First-principles data

With r²SCAN with spin–orbit coupling, we obtain for Fe2Ni8Cu in C2/m a spin magnetization of 1.11 T. Calculations on Ta2FeRu in Fm-3m with r²SCAN with spin–orbit coupling yield a spin magnetization of 0.32 T. Calculations on full-Heusler Co2FeGe with r²SCAN with spin–orbit coupling yield a spin magnetization of 1.51 T. Measurements on it find a saturation moment per atom of 1.48 μB (Heusler). With r²SCAN with spin–orbit coupling, we obtain for MnNi14As in P4/mmm a spin magnetization of 0.83 T. With r²SCAN with spin–orbit coupling, we obtain for VNi15Al4 in P4/mmm a spin magnetization of 0.15 T. Calculations on Sc6MnSb2 in P-62m with r²SCAN with spin–orbit coupling yield a spin magnetization of 0.07 T. Calculations on Mo3Fe8Ir in P3m1 with r²SCAN with spin–orbit coupling yield a spin magnetization of 1.53 T. With r²SCAN with spin–orbit coupling, we obtain for RhPd14Cu in Amm2 a spin magnetization of 0.35 T.